Simulation summary

BaCuSn2 (Cmcm) was studied in DFT-PBEsol, where its Debye temperature derived from elastic moduli equals 233.2 K.
Within r²SCAN+rVV10, ScAlTe3 (Ama2) is found to have a computed lowest direct energy gap with spin–orbit effects of 0.80 eV.
the GaN/a-Ta0.8Al0.2O2.3 interface was studied in r²SCAN with hybrid band edges (remark: a learned potential made the glass), where its valence band offset E_v(GaN) − E_v(Ta0.8Al0.2O2.3) equals 1.07 eV.
Within r²SCAN+rVV10, a film of cubic GaP(100) on tetragonal ZnSiAs2(100), lattice match 2 is found to have a minimum film–substrate interatomic distance of 2.32 Å and an interface dipole of 0.37 eV.
KGdTe2 (R-3m) was studied in DFT-HSE06, where its computed minimum vertical gap between the valence and conduction bands equals 1.94 eV.
Within DFT-r2SCAN, vanadium substituting for molybdenum in PtCo4Mo (F-43m) (1 in every 4 substituted) (remark: doubtful) is found to have a density of states within about 0.4 eV of the Fermi energy of 0.973 states/eV per atom, a spin polarisation near the Fermi level of -50.96 %, a total magnetic moment per cell of 23.71 μ_B and a largest local spin magnetic moment μ_spin of 1.944 μ_B.
Sn5Na (P-421m) was studied in DFT-r2SCAN, where its ε_2 at 0.5 eV excluding the intraband (Drude) term equals 12, its ε_2 at 0.75 eV excluding the intraband (Drude) term equals 18, its ε_2 at 1 eV excluding the intraband (Drude) term equals 27, its ε_2 at 1.25 eV excluding the intraband (Drude) term equals 20, its ε_2 at 1.5 eV excluding the intraband (Drude) term equals 18 and its ε_2 at 2 eV excluding the intraband (Drude) term equals 22.
Within DFT-HSE06, TiZrK2O6 (Cm) (uniaxially strained by +1.6% along [100]) is found to have a computed minimum vertical band gap of 4.061 eV, an elastic strain energy of 1.134 meV per atom and a uniaxial tensile stress (negative in compression) of 1.704 GPa.